DFT results

r2SCAN predicts that CaRu(PO4)2 (space group C2/m, #12) has a K/μ of 1.60, a vl of 6.40 km s⁻¹, a shear wave velocity of 3.74 km s⁻¹, a Debye velocity of 4.14 km s⁻¹, a Debye temperature (ΘD) of 537 K and a minimum lattice contribution to the thermal conductivity of 1.5 W/m-K.

r2SCAN predicts that SrAg7FeV7F48 (space group C2/m) has a formation energy per atom of -2.59 eV per atom.

r2SCAN predicts that Ba6SnNb4O18 (space group R-3m, #166) has an optical dielectric constant of 4.51, an ionic dielectric constant of 26.7, a real part of the refractive index of 2.12, a n_max − n_min of 0.102, a normal-incidence reflectivity from ε∞ of 0.130 and an electronic polarizability volume of 53.6 Å³ per formula unit.

r2SCAN+rVV10 predicts that BaB2Se4 (space group Cc) (at 300 K) has a κph of 0.89 W/m-K, a lattice thermal conductivity without isotope scattering of 0.95 W/m-K, a polycrystalline lattice thermal conductivity (100 nm grain size) of 0.73 W/m-K, a lattice component of thermal diffusivity of 0.62 mm²/s, a volumetric heat capacity at constant volume of 1.43 MJ/(m³ K) and a heat-capacity-weighted anharmonic phonon linewidth as a percentage of frequency of 2.7.

r2SCAN gives La2YIn (space group P4/mmm, #123) a DOS at EF of 0.98 per eV per atom.

r2SCAN + SOC predicts that negative charge carriers (e⁻) in Be2GeSiAs4 (space group I-4, #82) (remark: The undoped crystal's own electrons and holes change the coefficient by 10 μV/K or more up to 10¹⁸ per cm³ at 900 K, and the second set's often at heavier doping and lower temperature too. Those values hang on the gap, and on giving electrons and holes the same relaxation time. r2SCAN usually makes a gap too narrow. HSE06 gives these bands a gap of 1.15 eV) has a peak τ-scaled power factor σS²/τ at room temperature of 4.2 ×10¹⁰ W/(m K² s), a peak τ-scaled power factor σS²/τ at 600 K of 20 ×10¹⁰ W/(m K² s) and a peak τ-scaled power factor σS²/τ at 900 K of 45 ×10¹⁰ W/(m K² s).

r2SCAN+rVV10 predicts that C16H10Br2F4N6O2 (space group P-1) has an average Bader volume per C atom of 8.4 Å³, an average Bader volume per H atom of 4.5 Å³, an average Bader volume per O atom of 16.8 Å³, an average Bader volume per N atom of 15.5 Å³, an average Bader volume per Br atom of 33.2 Å³ and an average Bader volume per F atom of 15.7 Å³.

r2SCAN+rVV10 gives CsTl2LaCl6 (space group R3) an energy above the convex hull of 85 meV/atom, a cohesive energy per atom of 3.80 eV per atom, a density of 4.15 g/cm³ and a formation enthalpy with spin-orbit coupling of -2.005 eV per atom.

r2SCAN gives SrCa2H6 (space group Immm, #71) an electron effective mass along b of 0.54 m0, an electron mass parallel to the c-axis of 0.55 m0 and a me* along a of 0.56 m0.

r2SCAN with HSE06 band edges predicts that a C_{O} center in 2H delafossite CuAlO2 has a ZPL energy for hole capture by the -1 charge state of 1.88 eV, a structural relaxation energy after a defect of charge -1 captures a hole of 0.54 eV, an average phonon energy ⟨ħω⟩ for hole trapping at a defect of charge -1 of 69 meV, a Huang–Rhys factor (lower bound) for hole capture in the -1 charge state of 7.8, a classical NMP hole-capture barrier (initial charge state -1) of 0.83 eV and a luminescence peak if a centre of charge -1 captures a hole radiatively of 1.34 eV.

GW (G₀W₀@r2SCAN) gives KOsF6 (space group R-3, #148) a calculated energy gap of 5.60 eV.

HSE06+BSE predicts that Ba3Sc4O9 (space group R-3) (-1% biaxial strain in the (0001) plane) (remark: doubtful: the cell's symmetry or starting geometry may have kept it from a lower structure) has a binding energy Eb of the lowest-energy direct exciton of 0.572 eV.

r2SCAN with HSE06 band edges gives a Sb_{Sn} center in nordenskiöldine (CaSn(BO3)2) a luminescence band width at room temperature for capture of a hole by the defect with charge -1 of 0.79 eV.

r2SCAN gives GdMoB4 (space group Pbam, #55) a ⟨q_Bader⟩(Gd) of 1.63 e, a ⟨q_Bader⟩(Mo) of 0.76 e and a ⟨q_Bader⟩(B) of -0.60 e.

r2SCAN gives NpBC (space group Cmcm, #63) a density of 11.46 g/cm³, an E_compound − E_competing phases of -27 meV/atom, a cohesive energy per atom of 6.53 eV per atom and a DOS at the Fermi level of 0.26 per eV per atom.

PBEsol+DMFT predicts that Fe3Co2Ga3 (space group R3m, #160) (at p = 3 GPa) has a calculated energy gap of 0.00 eV.

r2SCAN predicts that Zr5Al4(0001) surface (space group P6_3/mcm, #193) (terminated by Zr3Al3 over Zr2Al and, on the other side, terminated by Zr2Al over Zr3Al3) has a mean surface energy γ of 1.93 J/m2 and a mean direction-averaged surface stress (tensile positive) of 1.6 N/m.

r2SCAN gives Rb2LiPdF6 (space group I4/mmm, #139) a formation energy per atom of -2.51 eV per atom.

PBEsol gives Ti2Ag5 (space group I4/mmm, #139) an atomic volume of 16.6 Å3/atom.

r2SCAN predicts that Ba2AgAl7 (space group P-4m2, #115) has a volume-normalized absorption cross section of a small nanosphere in water (400–700 nm) of 12 μm²/μm³ and a volume-normalized absorption cross section of a small nanosphere in water (700–1350 nm) of 5.4 μm²/μm³.

HSE06 predicts that ScCo2Pb (space group Fm-3m) has a net magnetization of 0.79 μB per atom.

r2SCAN predicts that YIrPtGe2 (space group P4/nmm, #129) has a formation energy per atom of -0.87 eV per atom.

r2SCAN predicts that MgZn3S2Se2 (space group R3m, #160) has a frequency of the lowest Γ-point optical mode (negative values denote imaginary frequencies) of -93.02 cm⁻¹.

r2SCAN+rVV10 gives Fm-3m Mg2Sn(110)/P-43m Cu3TaTe4(110) an interfacial work of separation of 0.73 J/m2, a d_min (film–substrate) of 2.50 Å and an interface dipole barrier of 0.23 eV.